{"formula": "LiAgCl2", "sg": "P4/mmm, tetragonal", "xc": "r2SCAN", "net magnetic moment μ [μB per atom]": 0.00}
{"formula": "LiRu2Rh2", "sg": "R3m, rhombohedral", "xc": "r2SCAN", "net magnetic moment μ [μB per atom]": 0.00}
{"formula": "RhBe4Ge", "sg": "F-43m, cubic", "xc": "r2SCAN", "net magnetic moment μ [μB per atom]": 0.00}
{"formula": "BeSiO3", "sg": "Ama2, orthorhombic", "xc": "r²SCAN0", "net magnetic moment μ [μB per atom]": 0.00}
{"formula": "MnPtBe", "sg": "P4/nmm, tetragonal", "xc": "r2SCAN", "net magnetic moment μ [μB per atom]": 0.00}
{"formula": "CaMgU2O8", "sg": "C2/m", "xc": "r2SCAN", "net magnetic moment μ [μB per atom]": 0.00}
{"formula": "antifluorite Li2O", "xc": "PBE0", "net magnetic moment μ [μB per atom]": 0.00}
{"formula": "K2AgCoBr6", "sg": "P2_1/c, monoclinic", "xc": "r²SCAN+rVV10", "net magnetic moment μ [μB per atom]": 0.20}
{"formula": "K3Sc2Sb3", "sg": "C2/m, monoclinic", "xc": "r2SCAN", "net magnetic moment μ [μB per atom]": 0.00}
{"formula": "AuTe2I", "sg": "Pmma", "xc": "r²SCAN+rVV10", "net magnetic moment μ [μB per atom]": 0.00}
{"formula": "Hg2AuTaF6", "sg": "P-31m", "xc": "r²SCAN+rVV10", "net magnetic moment μ [μB per atom]": 0.00}
{"formula": "BaBe2Cl6", "sg": "P1", "xc": "r²SCAN+rVV10", "net magnetic moment μ [μB per atom]": 0.00}